Mg$_{4}$Ir$_{8}$Al$_{3}$Si [Pm$\bar{3}$m] by r²SCAN -> cell volume (Z = 1) 219.8 Å³
LiMg$_{2}$Sn$_{2}$ [I4/mmm] by PBE -> conventional cell volume (Z = 2) 232.8 Å³, volume per atom 23.28 Å³
RbZnI3 [Cmc21] by r²SCAN+rVV10 -> volume of the unit cell (20 atoms) 815.0 Å³
Ta$_{2}$Ti$_{3}$VC$_{3}$ [P3m1] by BEEF-vdW -> unit-cell volume 117.7 Å³, number of atoms in the cell 9